Simulation summary

In experiments on NbS2 (phase not stated), the formation enthalpy is -356 kJ/mol (298.15 K).
Q: What does rev-vdW-DF2 give for NbS2 (R3m)?
A: The formation energy is -1.2 eV atom⁻¹.

Q: What does r2SCAN give for Zr3FeC (Cmcm)?
A: The formation energy is -0.4 eV atom⁻¹.

Q: What does r2SCAN-L give for cubic CaZrF6 (Fm-3m)?
A: The formation energy is -3.9 eV atom⁻¹.

Q: What does r2SCAN give for Y2SbTe (P4/mmm)?
A: The formation energy is -1.5 eV atom⁻¹.

Task: estimate the r2SCAN result for Cr2AlC MAX phase.
Answer: formation energy -0.1 eV atom⁻¹

Task: estimate the r2SCAN+rVV10 result for Rb3AuBi2 (C2/c).
Answer: formation energy -0.4 eV atom⁻¹

Task: estimate the r2SCAN result for GdBe13 (Fm-3c).
Answer: formation energy -0.2 eV atom⁻¹

Task: estimate the r2SCAN result for Sr(BF4)Br (Pmn21).
Answer: formation energy -3.2 eV atom⁻¹

Q: What does r2SCAN give for Pd2Ag13 (P-1)?
A: The formation energy is 0.0 eV atom⁻¹.

In the lab, Ag2SO4 (Fddd) shows a formation enthalpy of -170.5 kcal/mol (298 K).
Task: estimate the PET-OMat (a learned potential that was trained on PBE), at its own relaxed structure and not DFT's result for orthorhombic Ag2SO4 (Fddd).
Answer: formation energy -0.9 eV atom⁻¹

Task: estimate the r2SCAN result for Tb3Cu3Sb4 (I-43d).
Answer: formation energy -0.9 eV atom⁻¹

Task: estimate the r2SCAN+U result for LiLaCu2O4 (I4/mmm).
Answer: formation energy -1.9 eV atom⁻¹

Q: What does PET-OMAD-S (machine-learned potential) give for ordered MgS0.25Se0.5Te0.25 (C2/m)?
A: The formation energy is -1.2 eV atom⁻¹.

Task: estimate the r2SCAN+U result for WMo7O24 (Cm).
Answer: formation energy -1.9 eV atom⁻¹

Task: estimate the optB88-vdW result for Ni4BSi (P4/mmm).
Answer: formation energy -0.3 eV atom⁻¹

Q: What does r2SCAN give for Rh3GeB (P4/mbm)?
A: The formation energy is -0.4 eV atom⁻¹.